{"formula": "cubic SnRuNiMg", "sg": "F-43m", "case": "119Sn Mössbauer parameters", "xc": "r2SCAN meta-GGA", "isomer shift at Sn nuclei (CaSnO3 or SnO2 standard) [mm/s]": 1.23, "nuclear quadrupole splitting of Sn [mm/s]": 0.00}
{"formula": "orthorhombic Sn2Pt5Y", "sg": "Immm", "case": "119Sn Mössbauer parameters", "xc": "r2SCAN meta-GGA", "isomer shift at Sn nuclei (CaSnO3 or SnO2 standard) [mm/s]": 1.57, "nuclear quadrupole splitting of Sn [mm/s]": 1.56, "electric field gradient V_zz at Sn [×10²¹ V/m²]": -18.8, "EFG asymmetry (Sn)": 0.02}
{"formula": "monoclinic Sn2TlKF6", "sg": "C2/c", "case": "119Sn Mössbauer parameters", "xc": "r2SCAN meta-GGA", "isomer shift at Sn nuclei (CaSnO3 or SnO2 standard) [mm/s]": 2.85, "nuclear quadrupole splitting of Sn [mm/s]": 2.00, "electric field gradient V_zz at Sn [×10²¹ V/m²]": -23.9, "EFG asymmetry (Sn)": 0.23}
{"formula": "cubic SnAg2Ca", "sg": "Fm-3m", "case": "119Sn Mössbauer parameters", "xc": "r2SCAN meta-GGA", "isomer shift at Sn nuclei (CaSnO3 or SnO2 standard) [mm/s]": 1.82, "nuclear quadrupole splitting of Sn [mm/s]": 0.00}
{"formula": "HfNi9Sn2", "sg": "P4/mmm", "case": "119Sn Mössbauer spectrum", "xc": "r2SCAN meta-GGA", "isomer shift at Sn nuclei (CaSnO3 or SnO2 standard) [mm/s]": 1.39, "nuclear quadrupole splitting of Sn [mm/s]": -0.05, "electric field gradient V_zz at Sn [×10²¹ V/m²]": 0.63, "EFG asymmetry (Sn)": 0.00}
{"formula": "tetragonal SnCa4As", "sg": "P4/mmm", "case": "119Sn Mössbauer parameters", "xc": "r2SCAN meta-GGA", "isomer shift at Sn nuclei (CaSnO3 or SnO2 standard) [mm/s]": 1.75, "nuclear quadrupole splitting of Sn [mm/s]": -0.19, "electric field gradient V_zz at Sn [×10²¹ V/m²]": 2.24, "EFG asymmetry (Sn)": 0.00}
{"formula": "monoclinic SnWP2O8", "sg": "C2/m", "case": "119Sn Mössbauer parameters", "xc": "r2SCAN meta-GGA", "isomer shift at Sn nuclei (CaSnO3 or SnO2 standard) [mm/s]": 4.61, "nuclear quadrupole splitting of Sn [mm/s]": 0.75, "electric field gradient V_zz at Sn [×10²¹ V/m²]": -8.20, "EFG asymmetry (Sn)": 0.80}
{"formula": "Ni5SnAs", "sg": "P4/mmm", "case": "119Sn Mössbauer spectrum", "xc": "r2SCAN meta-GGA", "isomer shift at Sn nuclei (CaSnO3 or SnO2 standard) [mm/s]": 1.28, "nuclear quadrupole splitting of Sn [mm/s]": 0.20, "electric field gradient V_zz at Sn [×10²¹ V/m²]": -2.36, "EFG asymmetry (Sn)": 0.00}
{"formula": "Cs2CeSnS4", "sg": "P2/m", "case": "119Sn Mössbauer spectrum", "xc": "r2SCAN+rVV10", "isomer shift at Sn nuclei (CaSnO3 or SnO2 standard) [mm/s]": 3.76, "nuclear quadrupole splitting of Sn [mm/s]": -0.12, "electric field gradient V_zz at Sn [×10²¹ V/m²]": 1.30, "EFG asymmetry (Sn)": 0.70}
{"formula": "monoclinic BiSnPd2Ba", "sg": "P21/m", "case": "119Sn Mössbauer parameters", "xc": "r2SCAN+rVV10", "isomer shift at Sn nuclei (CaSnO3 or SnO2 standard) [mm/s]": 1.87, "nuclear quadrupole splitting of Sn [mm/s]": 0.74, "electric field gradient V_zz at Sn [×10²¹ V/m²]": -8.74, "EFG asymmetry (Sn)": 0.34}
{"formula": "tetragonal SnNiZr4", "sg": "P4/mcc", "case": "119Sn Mössbauer parameters", "xc": "r2SCAN meta-GGA", "isomer shift at Sn nuclei (CaSnO3 or SnO2 standard) [mm/s]": 1.74, "nuclear quadrupole splitting of Sn [mm/s]": -1.50, "electric field gradient V_zz at Sn [×10²¹ V/m²]": 18.1, "EFG asymmetry (Sn)": 0.00}
{"formula": "cubic SnRhHf", "sg": "F-43m", "case": "119Sn Mössbauer parameters", "xc": "r2SCAN meta-GGA", "isomer shift at Sn nuclei (CaSnO3 or SnO2 standard) [mm/s]": 1.53, "nuclear quadrupole splitting of Sn [mm/s]": 0.00}